| Crystal | Space group | System | Method | Remark | Result |
|---|---|---|---|---|---|
| Ca<sub>4</sub>Cl<sub>5</sub>F<sub>3</sub> | Pm, no. 6 | - | WC | - | volume per atom 18.7 Å³/atom |
| Li6 O6 Rb1 Sb1 | R-3m | - | r²SCAN | - | bulk-to-shear modulus ratio 1.56; longitudinal sound velocity 6.71 km/s; shear sound velocity 3.94 km/s; average sound speed v<sub>avg</sub> 4.37 km/s; Debye characteristic temperature 600 K; theoretical minimum κ<sub>L</sub> 1.7 W/mK |
| KSc(SO4)2 | P-3m1 | - | r²SCAN | - | volume per atom 15.0 Å³/atom |
| Cu<sub>2</sub>TeS<sub>3</sub> | Cc, no. 9 | - | r²SCAN | - | elastic constant C<sub>44</sub> 23.4 GPa; elastic constant C<sub>55</sub> 9.3 GPa; elastic constant C<sub>66</sub> 33.3 GPa; elastic constant C<sub>15</sub> 4.7 GPa; elastic constant C<sub>25</sub> -4.1 GPa; elastic constant C<sub>35</sub> -7.0 GPa |
| Sc<sub>2</sub>RhPd | P4/mmm, no. 123 | - | r²SCAN | - | worst-axis ρ<sub>0λ</sub> 13.0 ×10⁻¹⁶ Ω m² |
| monoclinic HfO<sub>2</sub> | P2<sub>1</sub>/c, no. 14 | hafnium monovacancy neighboring tungsten on the hafnium site | HSE06 | W_Hf–v_Hf can rearrange into a lower defect | transition level ε(−2/−3) measured from the VBM 3.94 eV; transition level ε(−2/−3) measured down from the CBM 1.75 eV |
| Hf<sub>3</sub>Zr<sub>3</sub>NiBi<sub>2</sub> | P-62m, no. 189 | - | r²SCAN | - | interband ε<sub>2</sub> at 0.5 eV 30; interband ε<sub>2</sub> at 0.75 eV 31; interband ε<sub>2</sub> at 1 eV 28; interband ε<sub>2</sub> at 1.25 eV 29; interband ε<sub>2</sub> at 1.5 eV 27; interband ε<sub>2</sub> at 2 eV 18 |
| C<sub>6</sub>H<sub>14</sub>Ge<sub>3</sub>N<sub>2</sub>O<sub>6</sub> | P2<sub>1</sub>2<sub>1</sub>2, no. 18 | - | r²SCAN+rVV10 shifted to the HSE06 gap | - | long-wavelength refractive index 1.63; clamped-ion dielectric permittivity ε(∞) 2.67; index of refraction at 589 nm 1.65; birefringence in the long-wavelength limit 0.019; Δn(589 nm) 0.019; Abbe number 58 |
| LaTiNbO6 | P-31c | - | r²SCAN | - | calculated bandgap 3.87 eV |
| Cd5HgS6 | P1 | - | r²SCAN+D3(BJ) | doubtful | alloy formation enthalpy from the P3221 parent compounds HgS and CdS 25.68 meV per atom |
| K<sub>5</sub>CoO<sub>2</sub>Te | P4/mmm, no. 123 | - | r²SCAN+rVV10 | - | O NQCC (absolute value) 0.379 MHz; highest ν<sub>NQR</sub>(O) 0.114 MHz; EFG V<sub>zz</sub> (Te) 1.23 ×10²¹ V/m²; Te-site field-gradient asymmetry parameter 0.00 |
| Cs<sub>2</sub>MoS<sub>4</sub> | Pnma, no. 62 | - | r²SCAN+rVV10 shifted to the HSE06 gap | - | calculated energy difference ΔE (absorption onset minus band gap) 0.09 eV; absorption threshold for vertical transitions at α = 10 μm⁻¹ 2.80 eV; direct-transition absorption coefficient α(589 nm) 0.00 per μm; maximum theoretical PV efficiency for a 0.5-micrometer-thick absorber (direct absorption only) 10.0 % |
| Ga<sub>2</sub>TaO<sub>5</sub> | P-1, no. 2 | - | r²SCAN | - | magnetization M 0.00 μB/atom |
| Ti<sub>5</sub>Si<sub>2</sub>P<sub>2</sub>(110) surface | Cmce, no. 64 | TiP-terminated, with TiP beneath | r²SCAN | - | workfunction 4.03 eV |
| Ca<sub>2</sub>Pt<sub>4</sub>Ga<sub>3</sub>Ge | P-4m2, no. 115 | - | r²SCAN | - | volume per atom 18.6 Å³/atom |
| MoRh<sub>2</sub>Cu | I4/mmm, no. 139 | - | HSE06 | - | near-Fermi-level density of states (DOS, window half-width ≈ 0.2 eV) 0.393 states/eV per atom; average Fermi velocity 6.374 10⁵ m/s |